Calculated properties

crystal, space group, system, functional, index of refraction at λ = 589 nm (HSE06), "birefringence Δn (λ = 589 nm, HSE06 bands)"
Cs2WSe2S2, Pnma, wavelength: 589, HSE06, 2.37, 0.173